{"compound": "Pt5Co4Fe", "space_group": "Pmmm, no. 47", "method": "r²SCAN", "unit cell volume (Z = 1) [Å³]": 134.8}